## half-Heusler MnPtSb
AM05 results
unit cell volume: 230.7 Å³
number of atoms in the cell: 12
volume per atom: 19.23 Å³

## Al₂Sn₃SiO₁₁ (P1, No. 1)
rVV10 results
unit cell volume: 250.5 Å³
number of atoms in the cell: 17

## Ho₂TbCr₂Ge₂ (Pbcm, No. 57)
DFT (PBE) results
unit cell volume: 601.7 Å³
number of atoms in the cell: 28

## KUH2Br8 (P-1)
r2SCAN+rVV10 results
unit cell volume: 381.2 Å³
number of atoms in the cell: 12

## Sr₁₆Ta₇MoO₂₄N₇F (Pm, No. 6)
r2SCAN meta-GGA results
unit cell volume (56 atoms): 828.8 Å³

## SnPb6Si (P3m1)
HSEsol results
unit cell volume: 290.6 Å³
number of formula units Z: 1

## Ti2TaNi (P4/mmm)
r2SCAN meta-GGA results
unit cell volume: 62.09 Å³
number of atoms in the cell: 4

## LuAg₁₆Ga₇Al₈Se₃₂ (I4̄, No. 82)
HSEsol results
unit cell volume: 3118 Å³
number of formula units Z: 2
volume per atom: 24.36 Å³

## Ba3AuIn (Fmmm)
r2SCAN meta-GGA results
unit cell volume (40 atoms): 1531 Å³
volume per atom: 38.28 Å³

## ThNi₂H₆ (P6/mmm, No. 191)
r2SCAN meta-GGA results
unit cell volume: 71.82 Å³
number of formula units Z: 1

## MnAl2SnO6 (R3)
GAM results
unit cell volume (hexagonal axes): 312.9 Å³
number of formula units Z: 3

## SrC2 (P42/mnm)
rev-vdW-DF2 results
unit cell volume: 121.9 Å³
number of atoms in the cell: 6
volume per atom: 20.31 Å³

## CaGaSiN₃ (Cc, No. 9)
HSE06 hybrid DFT results
unit cell volume (24 atoms): 288.7 Å³

## Cd₅HgZn₂Te₈ (P3m1, No. 156)
r2SCAN meta-GGA results
unit cell volume: 538.0 Å³
number of atoms in the cell: 16

## TlLaTe₂ (R3̄m, No. 166)
r2SCAN meta-GGA results
unit cell volume (hexagonal axes): 460.0 Å³
number of formula units Z: 3
volume per atom: 38.33 Å³

## Zr₃Ti₃Sn₂Si (P6̄2m, No. 189)
DFT-LDA results
unit cell volume: 168.7 Å³
number of atoms in the cell: 9